Simulation summary

| Crystal | Space group | System | lab value | Theory | Remark | Result |
|---|---|---|---|---|---|---|
| SrAu2GeSe4 | I222 | - | - | r²SCAN+rVV10 | - | ΔHf -0.7 eV per atom |
| monoclinic Al₄GaIn₂P₇ | Cm, No. 8 | neutral Al vacancy (site 4 of 4), 28-site supercell, all Δμ = 0 relative to the elemental phases | - | DFT (PBEsol) | - | defect formation enthalpy ΔHf 4.9 eV |
| scheelite GeO₄Th | - | - | - | r²SCAN+rVV10 | - | modulus of rigidity 72 GPa; Young's modulus 193 GPa |
| Ni3Ti-type Pd₃Ti | - | - | a = 5.48 Å (hexagonal) | SCAN | - | length of lattice vector a 5.485 Å; c lattice constant 8.950 Å |
| orthorhombic AlAs₃Ga₃P | Amm2, No. 38 | - | - | DFT (r2SCAN) | - | cell volume per atom 22 Å3/atom |
| a-SiO₂-ZrO₂-TeO₂ (molar ratio 35:15:50) | - | - | - | r²SCAN+rVV10 | a learned potential made the glass; this method failed its lab check; its conductivities tend to be low | κAF at 600 K 0.645 W m⁻¹ K⁻¹ |
| NaFeHfTe4 | Cm | - | - | DFT (r2SCAN) | doubtful | cell volume per atom 29 Å3/atom |
| La2Au | Cmc21 | - | - | DFT (r2SCAN) | - | ħω_p 2.69 eV; root-mean-square Fermi velocity 3.11 ×10⁵ m/s; ρλ 22.1 ×10⁻¹⁶ Ω m²; lowest Drude plasma frequency 2.22 eV; largest principal plasma frequency 3.34 eV; figure of merit ρλ along the optimal transport axis 15.0 ×10⁻¹⁶ Ω m² |
| monoclinic AlO₄V | C2/m, No. 12 | O vacancy, atomic position 4i: 0.14, 0, 0.01 | - | r²SCAN with HSE06 band edges | further charges may be stable | ZPL (h⁺ capture at q = +1) 2.45 eV; reorganization energy for hole capture by the q = +1 defect 0.75 eV; average vibrational quantum for hole capture by a center of charge +1 92 meV; lower bound on the Huang–Rhys factor S for hole capture in charge state +1 8.2; classical energy barrier for hole capture by multiphonon emission at charge +1 0.95 eV; PL peak position for radiative hole capture by the +1 charge state 1.70 eV |
| R3̄m Bi₄Se₃(0001)/P4₂/nmc HfO₂(101) interface | - | - | - | r²SCAN+rVV10 | this method failed a lab check: work of separation | ideal work of separation (W_sep) 0.37 J/m2 |
| orthorhombic CaTiO3 | Pnma | (100) surface | - | HSE06, as a correction to r²SCAN+rVV10 | about 0.3 eV less on a face of like energy | surface HSE06 ionisation potential (IP) 7.56 eV; surface EA (HSE06) 3.62 eV |
| cubic Ca₄₈Ge₇O₆₄Sn | Fm3̄m, No. 225 | - | - | DFT (r2SCAN) | - | cell volume per atom 14 Å3/atom |
| Ti2MnIr2PdAl2 | P-4m2 | - | - | DFT (r2SCAN) | - | cell volume per atom 14 Å3/atom |
| Sr2HgNpO6 | C2/m | - | - | DFT (r2SCAN) | - | magnetic moment per atom 0.0 Bohr magnetons per atom |
| triclinic Mg₂S₂Se₃TeZn₄ | P1, No. 1 | - | - | DFT (r2SCAN) | - | mass density 4.321 g/cm3; average nearest-neighbor distance ⟨dNN⟩ 2.418 Å; length of lattice vector a 6.601 Å; lattice constant b 7.032 Å; c lattice constant 7.051 Å; average distance d_avg from S to the 4 nearest atoms 2.376 Å |
| tetragonal Al₃BN₂P₂ | P4̄m2, No. 115 | - | - | TPSS | doubtful | conduction-band effective mass 0.37 m0 |
| monoclinic F₄O₂PuTl₂ | C2/m, No. 12 | - | - | r²SCAN+U | - | ΔHf -2.5 eV per atom |
| hexagonal AlMo₄N₂Ru | P6̄m2, No. 187 | 2:2 superlattice | - | rMS-RPBEl | - | electronic DOS in a window of about ±0.4 eV centered on the Fermi energy 0.653 states/eV per atom |
| Mg4Rh2GaSi | P-6m2 | - | - | DFT (r2SCAN) | - | Rh–Ga nearest-neighbor distance 2.44 Å; Rh–Si nearest-neighbor distance 2.44 Å; Mg–Rh nearest-neighbor distance 2.84 Å; Mg–Si nearest-neighbor distance 2.84 Å |
| orthorhombic BaFeN₂ | Cmce, No. 64 | temperature: 300 | - | Boltzmann equation in PET-OMat, on a structure that the potential relaxed and DFT didn't | - | direction-averaged lattice thermal conductivity at 300 K from the phonon BTE with a machine-learning interatomic potential 3.21 W m⁻¹ K⁻¹; lattice thermal conductivity along the most conductive direction at 300 K from the Boltzmann transport equation with a machine-learned potential 3.91 W m⁻¹ K⁻¹; lattice thermal conductivity along the least conductive direction at 300 K (BTE, machine-learned potential) 1.97 W m⁻¹ K⁻¹; max/min LTC anisotropy at 300 K (MLIP-BTE) 1.98; mean phonon thermal conductivity κph at 300 K for isotopically pure material (Boltzmann transport, machine-learned force field) 3.22 W m⁻¹ K⁻¹; average phonon linewidth-to-frequency ratio at 300 K from the Boltzmann transport equation with a machine-learned interatomic potential 2.33 % |
| monoclinic Mg₃Se₂Te | Cc, No. 9 | substitutional As on the Te site, 1 out of 8 | - | hybrid DFT (HSE06) | - | substitution energy E_sub 2.2 eV |
| NbSe3 | P21/m | - | - | rVV10, Reuss's bound, as under hydrostatic pressure | - | bulk modulus B0 42 GPa |
| monoclinic AsPtS₂Y₄ | P2/m, No. 10 | - | - | DFT (r2SCAN) | - | λ_dip (reflectance) 650 nm; dip reflectivity R_dip 21 % |
| rock-salt CZr | - | - | - | DFT (r2SCAN) | - | one-dimensional r.m.s. amplitude of vibration of zirconium atoms at 0 K 0.030 Å; one-dimensional r.m.s. amplitude of vibration of carbon atoms at 0 K 0.053 Å |
| monoclinic ordered LaBr₂.₅Cl₀.₅ | Pm, No. 6 | - | - | r²SCAN+rVV10 | - | hole effective mass along the b axis 1.6 m0; hole effective mass at 4° from [101] 1.6 m0; hole effective mass at 4° from [101̄] 6.3 m0 |
| TiNb2O7 | Cm | electrons | - | HSE06+SOC | - | Seebeck coefficient at 300 K and a carrier concentration of 1e+18 cm⁻³ -543 uV/K; Seebeck coefficient at 300 K and a carrier concentration of 1e+19 cm⁻³ -346 uV/K; Seebeck coefficient at 300 K and a carrier concentration of 1e+20 cm⁻³ -162 uV/K; Seebeck coefficient at 300 K and a carrier concentration of 1e+21 cm⁻³ -10 uV/K |
| triclinic HO₈P₂RbZn₂ | P1̄, No. 2 | Rb vacancy | - | r²SCAN with HSE06 band edges | further charges may be stable | acceptor level (0/-) above Ev 1.63 eV; acceptor level (0/-) below Ec 4.33 eV |
| zinc-blende BiGa | - | (210) facet | - | r²SCAN+rVV10 | - | surface formation energy 0.6 J/m2 |
| ZrNi2Ga4 | Pnma | - | - | DFT (r2SCAN) | - | principal component of the electric field gradient at the zirconium site 3.44 ×10²¹ V/m²; Zr quadrupolar asymmetry parameter ηQ 0.51; magnitude of e²qQ/h at the Zr site 14.6 MHz; highest NQR transition frequency for Zr 4.19 MHz |
| hexagonal BaGeO₄Zn | P6₃, No. 173 | - | - | DFT (r2SCAN) | - | cell volume per atom 16 Å3/atom |
| orthorhombic CuS₄TiZr | Imma, No. 74 | - | - | DFT (r2SCAN) | - | principal component of the electric field gradient at the copper site -1.21 ×10²¹ V/m²; Cu quadrupolar asymmetry parameter ηQ 0.73; magnitude of e²qQ/h at the Cu site 6.42 MHz; highest NQR transition frequency for Cu 3.49 MHz; principal component of the electric field gradient at the zirconium site 1.37 ×10²¹ V/m²; Zr quadrupolar asymmetry parameter ηQ 0.37 |
| monoclinic BiInPb | Cm, No. 8 | - | - | DFT (PBEsol) | - | mass density 9.851 g/cm3; average nearest-neighbor distance ⟨dNN⟩ 3.137 Å; length of lattice vector a 6.707 Å; lattice constant b 6.268 Å; c lattice constant 8.686 Å; lattice angle β of the conventional cell 101.3 degrees |